First-principles data

crystal & symmetry & case & observed & theory & remark & result \\
\hline
wurtzite zinc(II) oxide & - & Mg_Zn–Ag_Zn complex & - & hybrid DFT (HSE06) & - & binding energy Eb (isolated defects minus complex) for (Ag_Zn–Mg_Zn) (q = +1) from Ag_Zn (q = +1) + Mg_Zn (q = 0) 0.01 eV; binding energy Eb (isolated defects minus complex) for (Ag_Zn–Mg_Zn) (q = 0) from Ag_Zn (q = 0) + Mg_Zn (q = 0) 0.01 eV; binding energy Eb (isolated defects minus complex) for (Ag_Zn–Mg_Zn) (q = -1) from Ag_Zn (q = -1) + Mg_Zn (q = 0) 0.03 eV \\
Co1 Ni3 & #194 & - & Co1 Ni3 (Fm-3m): ordered moment = 1.9 μB (for Co, neutron diffraction) & BEEF-vdW & - & DOS near EF (about ±0.4 eV) 1.446 states/eV per atom; spin polarization around the Fermi energy -77.35 %; maximum site-projected spin moment 1.812 μ_B \\
Mo1 O6 Y3 & #148 & for T = 600 K & - & r2SCAN+U & - & phonon thermal conductivity 7.2 W/(m·K); isotopically pure κph 7.3 W/(m·K); phonon thermal conductivity κph in grains of size 100 nm 4.7 W/(m·K); lattice thermal diffusivity (D_lat) 2.6 mm²/s; CV 2.74 MJ/(m³ K); anharmonic phonon linewidth as a percentage of phonon frequency (weighted by heat capacity) 2.5 \\
Na6MnTe4 & P63mc & - & - & hybrid DFT (HSE06) & - & calculated Eg 2.60 eV \\
Ag2 Al1 Ca2 & #71 & - & - & DFT (r2SCAN) & metallic, and in good metals electrons carry most of the heat & K/μ 2.18; longitudinal sound velocity 4.34 km/s; vt 2.31 km/s; average elastic wave velocity vm 2.59 km/s; Debye characteristic temperature 267 K; glass limit of κ_lat 0.60 W/(m·K) \\
In2 S4 Te1 & #87 & - & - & r2SCAN+rVV10 and r2SCAN & - & centre of the most intense infrared absorption band 152 cm⁻¹; integrated intensity of the strongest infrared absorption band 1820 km/mol; IR intensity summed over all modes 3196 km/mol; maximum polar-mode LO frequency ωLO 323 cm⁻¹ \\
barium aluminum niobate & #225 & point defect F_O & - & r2SCAN with HSE06 band edges & further charges may be stable & unpaired-spin count for q = +1 0.00; unpaired-spin count for q = 0 1 \\
Hg2 In6 Mg1 P5 S4 & #119 & - & - & Meep, on r2SCAN+rVV10 & - & dense-line contrast of the mask 94.8 %; mask's best-focus shift between two pitches 7.1 nm \\
Ag1 Br6 Mg2 Rb1 & #15 & - & - & r2SCAN+rVV10 & - & average Bader charge of Rb 0.84 e; average Bader charge of Ag 0.50 e; average Bader charge of Mg 1.70 e; average Bader charge of Br -0.79 e \\
tritin tetroxide & #135 & point defect C_O, Wyckoff position 8h (0.1, 0.62, 0), at the chemical potential limit most favourable to the defect & - & r2SCAN with HSE06 band edges & further charges may be stable & formation energy at the VBM for charge state 0 3.75 eV; formation energy at the VBM for charge state -1 4.50 eV; formation energy at the VBM for charge state -2 5.91 eV \\
Co2 N1 Ru1 Zn1 & #123 & - & - & DFT (r2SCAN) & - & density of states at the Fermi energy 0.45 per eV per atom \\
Be1 Cu2 Sn1 Te4 & #82 & electrons in the conduction band & - & r2SCAN with spin–orbit coupling & The undoped crystal's own electrons and holes change the coefficient by 10 μV/K or more up to 10¹⁸ per cm³ at 300 K, up to 10¹⁹ at 600 K and up to 10²⁰ at 900 K, and the second set's often at heavier doping and lower temperature too. Those values hang on the gap, and on giving electrons and holes the same relaxation time. r2SCAN usually makes a gap too narrow. HSE06 gives these bands a gap of 0.57 eV & maximum power factor per unit relaxation time (PF/τ) at 300 K 5.7 ×10¹⁰ W/(m K² s); maximum power factor per unit relaxation time (PF/τ) at 600 K 17 ×10¹⁰ W/(m K² s); maximum power factor per unit relaxation time (PF/τ) at 900 K 29 ×10¹⁰ W/(m K² s) \\
CrCoRuGa & F-43m & - & - & DFT (r2SCAN) & - & Cr 3d PDOS per atom integrated over occupied states 4.9; DOS-weighted average of E − EF over occupied Cr 3d states -2.18 eV; Co 3d PDOS per atom integrated over occupied states 7.8; DOS-weighted average of E − EF over occupied Co 3d states -2.13 eV; Ru 4d PDOS per atom integrated over occupied states 7.4; DOS-weighted average of E − EF over occupied Ru 4d states -2.86 eV \\
Al7P5Sb2 & R3m & - & - & hybrid DFT (HSE06) & - & calculated minimum direct energy gap 1.438 eV; direction-averaged hole mass mh (harmonic mean) 0.295 m_e \\
C12H16Br2CuN4O2 & #2 & - & - & r2SCAN+rVV10 & - & E_hull 252 meV/atom; cohesive energy per atom 4.55 eV atom⁻¹; calculated density 2.11 g/cm^3 \\
CuAg6Pd5Sn4 & Fmm2 & - & - & DFT (r2SCAN) & - & average distance d_avg from Pd to the 12 nearest atoms 2.898 Å \\
Mg1 O18 Sr6 W4 & #1 & - & - & r2SCAN+U & - & Vzz(Mg) -2.07 ×10²¹ V/m²; asymmetry parameter η of the Mg EFG tensor 0.88; magnitude of the Mg quadrupole coupling constant 9.95 MHz; position of the highest-frequency peak in the magnesium NQR spectrum 2.68 MHz \\
Ca5PbS6 & C2/m & - & - & r2SCAN shifted to the HSE06 gap & - & zero-frequency electronic refractive index 2.29; electronic part of the relative permittivity (εel) 5.24; index of refraction n for 589 nm light 2.40; static electronic birefringence 0.003; optical anisotropy Δn (589 nm) 0.004; Abbe number Vd 17 \\
CuAu(101) on ZrO2-ended cubic perovskite-type BaZrO3(001) & - & - & - & r2SCAN+rVV10 with HSE06 band edges & - & Schottky barrier height for electrons 2.07 eV \\
Al2 Mo1 Ti1 & #123 & - & - & DFT (r2SCAN) & - & Vzz(Ti) 3.45 ×10²¹ V/m²; asymmetry parameter η of the Ti EFG tensor 0.00; magnitude of the Ti quadrupole coupling constant 20.6 MHz; position of the highest-frequency peak in the titanium NQR spectrum 4.42 MHz; Vzz(Mo) -2.07 ×10²¹ V/m²; asymmetry parameter η of the Mo EFG tensor 0.00 \\
Pb6 S1 Se3 Te2 & #25 & - & - & DFT (r2SCAN) & - & ΔEf -0.60 eV atom⁻¹ \\
Ca1 Cu1 Pt1 & #62 & - & - & r2SCAN+rVV10 & - & magnetic moment 0.00 μB per atom \\
C6 F4 I2 & #14 & at a pressure of 2 GPa & - & rVV10 & - & calculated minimum direct energy gap 2.615 eV \\
Ba1 O5 Sm2 Zn1 & #62 & - & - & DFT (r2SCAN) & - & O 2p PDOS per atom integrated over occupied states 5.1; occupied O 2p band centre relative to the VBM -1.95 eV \\
Ag1 O7 Sb1 Se2 & #63 & (110) slab, outermost layer O, subsurface half a layer of Ag, Se and 3 O & - & r2SCAN+rVV10 & - & calculated surface bandgap Eg 2.18 eV \\
Co1 Ni5 Si3 & #62 & - & - & r2SCAN+DMFT at 600 K with a fixed double counting, paramagnetic & - & DMFT gap in the paramagnetic phase 0.0 eV; mass renormalisation factor within DMFT 1.29; Sommerfeld coefficient γ per formula unit from DMFT 7.3 mJ/(mol K²); maximum instantaneous local moment along a single axis (DMFT) 1.35 μ_B; DMFT long-time local moment along one axis in the paramagnetic state, maximum over sites 0.15 μ_B \\
stannite Cu2ZnSiTe4 & I-42m & temperature: 300 & - & Boltzmann equation in r2SCAN & - & direction-averaged lattice contribution to the thermal conductivity at 300 K from Boltzmann transport theory at the r2SCAN level 8.36 W/(m·K); r2SCAN BTE phonon thermal conductivity κph in the direction of poorest heat conduction at 300 K 7.15 W/(m·K); lattice thermal conductivity anisotropy ratio κ_max/κ_min at 300 K (BTE, r2SCAN) 1.25; mean ratio of phonon line width to phonon frequency at 300 K (DFT-BTE, r2SCAN) 1.04 %; off-diagonal share of the lattice thermal conductivity at 300 K from r2SCAN Boltzmann transport 1.08 % \\
germanium(II) oxide & #29 & point defect Li_i, under the most favorable growth conditions for the defect & - & r2SCAN+rVV10 with HSE06 band edges & further charges may be stable & formation energy at the VBM for charge state +1 0.76 eV \\
Br1 Pd1 & #166 & - & - & r2SCAN+rVV10 & - & interlayer sliding barrier 1.90 meV/Å^2 \\
La1 Te3 Y1 & #63 & (011) slab, outermost layer Te, subsurface Te and Te & - & r2SCAN+rVV10 & - & Te surface-atom displacement along the outward normal, referenced to the slab center -0.09 Å \\
Hf1 In3 Ir2 Zr2 & #38 & - & - & DFT (r2SCAN) & - & bare conduction-electron plasma energy Ep 3.36 eV; smallest principal value of unscreened ħω_p 2.16 eV; lowest-energy plasmon 14.75 eV; absorptance averaged over the solar spectrum in the opaque limit 41 %; visible light transmittance of a 10 nm film 18 %; width of the hyperbolic region 0.06 eV \\
orthorhombic Ir2Si(010) covered by fluorite-type NiSi2(110) & - & - & - & r2SCAN+rVV10 & - & work of separation 3.72 J m⁻²; minimum distance across the interface d_min 2.34 Å; V_CPD -0.522 eV \\